DFT results

With DFT-r2SCAN, we obtain for KCs3O2 (R-3m, rhombohedral) a density of 3.91 g/cm³, an energy above competing phases of 27 meV/atom and a cohesive energy of 2.53 eV/atom.
Calculations on IrMnSr2O6 (Cmc21, orthorhombic) with DFT-r2SCAN yield a density of 6.95 g/cm³, an energy above competing phases of 47 meV/atom and a cohesive energy of 5.29 eV/atom.